Task: estimate the HSE06 hybrid DFT result for IrTaO4 in I41md.
Answer: optical dielectric constant 6.27, refractive index 2.50, birefringence 0.113, normal-incidence reflectance below the band gap 0.184 and electronic dipole polarizability 10.4 Å³ per formula unit

Q: What does HSE06 hybrid DFT give for CdZn3O4 in Pmn21?
A: The optical dielectric constant is 3.98, the refractive index is 1.99, the birefringence is 0.017, the normal-incidence reflectance below the band gap is 0.110 and the electronic dipole polarizability is 12.2 Å³ per formula unit.

Q: What does HSE06 hybrid DFT give for BaZnCl4 in Pbcn?
A: The optical dielectric constant is 2.86, the refractive index is 1.69, the birefringence is 0.017, the normal-incidence reflectance below the band gap is 0.066 and the electronic dipole polarizability is 15.3 Å³ per formula unit.

Task: estimate the r2SCAN meta-GGA result for BS in I4/m.
Answer: optical dielectric constant 6.18, lowest zone-center optical phonon frequency 105 1/cm, highest zone-centre phonon wavenumber with the longitudinal-optical (LO) correction 967 1/cm and mean polar phonon frequency 607 1/cm